tungsten by SevenNet-0 (machine-learned potential) -> unit-cell volume 32.46 Å³, number of atoms in the cell 2